DFT results

Compound & Symmetry & System & Functional & Remark & net spin magnetic moment per cell [μB] & Maximum local spin moment [μB] \\
\hline
Be2 Hg5 Te7 & Cm, No. 8 & neutral vacant mercury site (site 4 of 5), 42-atom cell & DFT-PBEsol & doubtful & 0.377 & 0.026 \\
Mg1 Na2 Se4 Zr1 & P2/m, No. 10 & neutral magnesium interstitial, 32-atom cell & mTASK & - & 0.001 & 0.013 \\